Simulation summary

Task: estimate the r²SCAN result for ThCr2Si2-type SrPd$_{2}$Sb$_{2}$ in I4/mmm, No. 139.
Answer: C$_{abs}$/V of a small sphere in water (400–700 nm) 21 μm²/μm³ and C$_{abs}$/V of a small sphere in water (700–1350 nm) 11 μm²/μm³

Q: What does r²SCAN+rVV10 give for Ta$_{2}$NiS$_{6}$ in C2/m, No. 12?
A: The C$_{abs}$/V of a small sphere in water (400–700 nm) is 8.2 μm²/μm³ and the C$_{abs}$/V of a small sphere in water (700–1350 nm) is 3.9 μm²/μm³.

Q: What does r²SCAN+rVV10 give for CuSnOS in P4/nmm, No. 129?
A: The C$_{abs}$/V of a small sphere in water (400–700 nm) is 9.3 μm²/μm³ and the C$_{abs}$/V of a small sphere in water (700–1350 nm) is 22 μm²/μm³.

Q: What does r²SCAN give for Ta$_{3}$SiC in Cmcm, No. 63?
A: The C$_{abs}$/V of a small sphere in water (400–700 nm) is 13 μm²/μm³ and the C$_{abs}$/V of a small sphere in water (700–1350 nm) is 4.3 μm²/μm³.

Task: estimate the r²SCAN result for Sc2Cu2Si3 in Cmcm.
Answer: C$_{abs}$/V of a small sphere in water (400–700 nm) 12 μm²/μm³ and C$_{abs}$/V of a small sphere in water (700–1350 nm) 4.6 μm²/μm³

Task: estimate the r²SCAN result for Pd$_{3}$AgZn in C2/m, No. 12.
Answer: C$_{abs}$/V of a small sphere in water (400–700 nm) 21 μm²/μm³ and C$_{abs}$/V of a small sphere in water (700–1350 nm) 5.4 μm²/μm³

Task: estimate the r²SCAN result for Sr2AuAl7 in P-4m2.
Answer: C$_{abs}$/V of a small sphere in water (400–700 nm) 11 μm²/μm³ and C$_{abs}$/V of a small sphere in water (700–1350 nm) 5.0 μm²/μm³

Q: What does r²SCAN give for NbFe2Ni in P4/mmm?
A: The C$_{abs}$/V of a small sphere in water (400–700 nm) is 7.7 μm²/μm³ and the C$_{abs}$/V of a small sphere in water (700–1350 nm) is 3.1 μm²/μm³.

Task: estimate the r²SCAN result for CaAgSn in P-6m2, No. 187.
Answer: C$_{abs}$/V of a small sphere in water (400–700 nm) 17 μm²/μm³ and C$_{abs}$/V of a small sphere in water (700–1350 nm) 5.4 μm²/μm³

Q: What does r²SCAN give for La$_{5}$Au$_{4}$In in P4/mmm, No. 123?
A: The C$_{abs}$/V of a small sphere in water (400–700 nm) is 28 μm²/μm³ and the C$_{abs}$/V of a small sphere in water (700–1350 nm) is 6.2 μm²/μm³.

Task: estimate the r²SCAN result for Mg$_{2}$TiRh$_{4}$In in P4/mmm, No. 123.
Answer: C$_{abs}$/V of a small sphere in water (400–700 nm) 13 μm²/μm³ and C$_{abs}$/V of a small sphere in water (700–1350 nm) 5.2 μm²/μm³

Task: estimate the r²SCAN result for Y3Pt4Zn2 in C2/m.
Answer: C$_{abs}$/V of a small sphere in water (400–700 nm) 17 μm²/μm³ and C$_{abs}$/V of a small sphere in water (700–1350 nm) 5.8 μm²/μm³

Q: What does r²SCAN give for Cu$_{3}$Se$_{8}$ in R-3, No. 148?
A: The C$_{abs}$/V of a small sphere in water (400–700 nm) is 17 μm²/μm³ and the C$_{abs}$/V of a small sphere in water (700–1350 nm) is 16 μm²/μm³.

Q: What does r²SCAN give for CaPdN in P4$_{2}$/mmc, No. 131?
A: The C$_{abs}$/V of a small sphere in water (400–700 nm) is 27 μm²/μm³ and the C$_{abs}$/V of a small sphere in water (700–1350 nm) is 9.8 μm²/μm³.

Q: What does r²SCAN give for SrPt$_{2}$Au$_{10}$ in Fmmm, No. 69?
A: The C$_{abs}$/V of a small sphere in water (400–700 nm) is 20 μm²/μm³ and the C$_{abs}$/V of a small sphere in water (700–1350 nm) is 5.1 μm²/μm³.

Q: What does r²SCAN+rVV10 give for TaWS$_{4}$ in Amm2, No. 38?
A: The C$_{abs}$/V of a small sphere in water (400–700 nm) is 2.9 μm²/μm³ and the C$_{abs}$/V of a small sphere in water (700–1350 nm) is 5.8 μm²/μm³.

Task: estimate the r²SCAN result for Sr$_{2}$Mg$_{15}$Ag$_{2}$ in R-3m, No. 166.
Answer: C$_{abs}$/V of a small sphere in water (400–700 nm) 13 μm²/μm³ and C$_{abs}$/V of a small sphere in water (700–1350 nm) 3.1 μm²/μm³

Task: estimate the r²SCAN result for Ca2Rh3PdGe4 in P-4m2.
Answer: C$_{abs}$/V of a small sphere in water (400–700 nm) 29 μm²/μm³ and C$_{abs}$/V of a small sphere in water (700–1350 nm) 4.3 μm²/μm³

Q: What does r²SCAN give for NbFeRh$_{2}$ in P4/mmm, No. 123?
A: The C$_{abs}$/V of a small sphere in water (400–700 nm) is 6.8 μm²/μm³ and the C$_{abs}$/V of a small sphere in water (700–1350 nm) is 2.7 μm²/μm³.

Q: What does r²SCAN give for Mg$_{4}$Rh$_{2}$AgAu in R-3m, No. 166?
A: The C$_{abs}$/V of a small sphere in water (400–700 nm) is 23 μm²/μm³ and the C$_{abs}$/V of a small sphere in water (700–1350 nm) is 5.0 μm²/μm³.

Task: estimate the r²SCAN result for Zr2AuC in Cmcm.
Answer: C$_{abs}$/V of a small sphere in water (400–700 nm) 15 μm²/μm³ and C$_{abs}$/V of a small sphere in water (700–1350 nm) 6.6 μm²/μm³

Task: estimate the r²SCAN result for Pd8Pt2Te in C2/m.
Answer: C$_{abs}$/V of a small sphere in water (400–700 nm) 15 μm²/μm³ and C$_{abs}$/V of a small sphere in water (700–1350 nm) 3.2 μm²/μm³

Task: estimate the r²SCAN result for Zr$_{3}$Pd$_{2}$CuAl$_{3}$ in P-62m, No. 189.
Answer: C$_{abs}$/V of a small sphere in water (400–700 nm) 15 μm²/μm³ and C$_{abs}$/V of a small sphere in water (700–1350 nm) 3.9 μm²/μm³

Task: estimate the r²SCAN result for La$_{2}$AgGa$_{7}$ in P-4m2, No. 115.
Answer: C$_{abs}$/V of a small sphere in water (400–700 nm) 12 μm²/μm³ and C$_{abs}$/V of a small sphere in water (700–1350 nm) 3.9 μm²/μm³

Q: What does r²SCAN give for Pd$_{7}$Zn in Fm-3m, No. 225?
A: The C$_{abs}$/V of a small sphere in water (400–700 nm) is 18 μm²/μm³ and the C$_{abs}$/V of a small sphere in water (700–1350 nm) is 3.1 μm²/μm³.

Q: What does r²SCAN give for RhIrIn$_{4}$ in P4/mmm, No. 123?
A: The C$_{abs}$/V of a small sphere in water (400–700 nm) is 24 μm²/μm³ and the C$_{abs}$/V of a small sphere in water (700–1350 nm) is 10 μm²/μm³.

Task: estimate the r²SCAN result for NiCu$_{2}$Al$_{3}$ in Cmmm, No. 65.
Answer: C$_{abs}$/V of a small sphere in water (400–700 nm) 12 μm²/μm³ and C$_{abs}$/V of a small sphere in water (700–1350 nm) 5.2 μm²/μm³

Q: What does r²SCAN give for Ti$_{2}$PtAl in F-43m, No. 216?
A: The C$_{abs}$/V of a small sphere in water (400–700 nm) is 8.4 μm²/μm³ and the C$_{abs}$/V of a small sphere in water (700–1350 nm) is 2.6 μm²/μm³.

Task: estimate the r²SCAN result for Cs$_{3}$Ag$_{2}$ZnF$_{9}$ in P4/mmm, No. 123.
Answer: C$_{abs}$/V of a small sphere in water (400–700 nm) 2.9 μm²/μm³ and C$_{abs}$/V of a small sphere in water (700–1350 nm) 40 μm²/μm³

Q: What does r²SCAN give for TbNiGa$_{4}$ in Cmcm, No. 63?
A: The C$_{abs}$/V of a small sphere in water (400–700 nm) is 12 μm²/μm³ and the C$_{abs}$/V of a small sphere in water (700–1350 nm) is 4.1 μm²/μm³.

Q: What does r²SCAN+rVV10 give for stannite Ag$_{2}$ZnSnTe$_{4}$?
A: The C$_{abs}$/V of a small sphere in water (400–700 nm) is 6.9 μm²/μm³ and the C$_{abs}$/V of a small sphere in water (700–1350 nm) is 3.6 μm²/μm³.

Q: What does r²SCAN give for La3Pt4Al4 in Immm?
A: The C$_{abs}$/V of a small sphere in water (400–700 nm) is 16 μm²/μm³ and the C$_{abs}$/V of a small sphere in water (700–1350 nm) is 5.6 μm²/μm³.